Computed values

According to PET-MAD-S 1.6 (machine-learned potential), Fr3RbAu4 [Pmmm] has a unit cell volume (Z = 1) of 316.2 Å³.

At the r²SCAN level, ZrRhGe [Pnma] shows a unit cell volume of 200.5 Å³, a number of formula units Z of 4 and a volume per atom of 16.71 Å³.

At the HSE level, ScTi₂Co₃ [P4/mmm] shows a unit cell volume of 81.46 Å³ and a number of formula units Z of 1.

At the rev-vdW-DF2 level, BiTeSe₄ [P2/m] shows a unit cell volume of 165.5 Å³, a number of formula units Z of 1 and a volume per atom of 27.59 Å³.

At the GFN1-xTB (tight binding) level, SnGeSi₄ [Imm2] shows a unit cell volume (Z = 2) of 286.2 Å³.

At the PET-OMat-S (machine-learned potential) level, Cr₃B₄ [Immm] shows a unit cell volume of 112.0 Å³ and a number of atoms in the cell of 14.

At the r2SCAN+rVV10 level, SnSi3Te4 [R3m] shows a unit cell volume (hexagonal axes, 24 atoms) of 660.0 Å³ and a volume per atom of 27.50 Å³.

According to r²SCAN, Sn₇C₇Si₂ [P3m1] has a unit cell volume (16 atoms) of 276.0 Å³ and a volume per atom of 17.25 Å³.

At the r2SCAN+D3(BJ) level, LuScSi2 [Amm2] shows a unit cell volume of 149.3 Å³ and a number of atoms in the cell of 8.

At the PET-MAD-S 1.6+D3(BJ) (machine-learned potential) level, Li₂ZrO₃ [Cmmm] shows a unit cell volume of 127.3 Å³, a number of formula units Z of 2 and a volume per atom of 10.61 Å³.

According to HSE, Ca₂WO₅ [P2₁/c] has a unit cell volume (Z = 4) of 411.8 Å³.

According to revTPSS, Ca₂CdPt₄Ge₃ [P-4m2] has a unit cell volume of 191.3 Å³ and a number of formula units Z of 1.

At the r²SCAN level, MnRuNiGa [F-43m] shows a unit cell volume of 204.2 Å³ and a number of atoms in the cell of 16.

At the r²SCAN level, Ba₂ZrSnO₆ [Fm-3m] shows a unit cell volume (40 atoms) of 578.3 Å³.

According to MACE-MPA-0 (machine-learned potential), Ag₄Zn₂Ga₅ [C2/m] has a unit cell volume of 383.4 Å³ and a number of atoms in the cell of 22.

At the r2SCAN+rVV10 level, LaBi₃Se₆ [P2₁/m] shows a unit cell volume of 584.8 Å³ and a number of atoms in the cell of 20.

At the r²SCAN level, TiGeO₄ [P-42₁m] shows a unit cell volume of 118.9 Å³ and a number of atoms in the cell of 12.

At the PET-OMAD-S (machine-learned potential) level, BaCu₂ [Fd-3m] shows a unit cell volume of 478.6 Å³ and a number of formula units Z of 8.

According to SevenNet-l3i5+D3(BJ) (machine-learned potential), Sn₃Si₂GeN₈ [Cm] has a unit cell volume of 313.0 Å³ and a number of atoms in the cell of 28.

According to r²SCAN, CaMgPd₂ [Fm-3m] has a unit cell volume of 297.3 Å³ and a number of atoms in the cell of 16.

At the GGA-PBE level, Sr₂H₃I [P-3m1] shows a unit cell volume (Z = 1) of 120.1 Å³.

At the r²SCAN level, Ce3Al [P63/mmc] shows a unit cell volume (8 atoms) of 211.4 Å³.

According to GGA-PBEsol, PdAu3 [Fmmm] has a unit cell volume (16 atoms) of 261.2 Å³.

According to PET-OMat-S (machine-learned potential), RuWO₅ [Amm2] has a unit cell volume of 187.4 Å³, a number of formula units Z of 2 and a volume per atom of 13.39 Å³.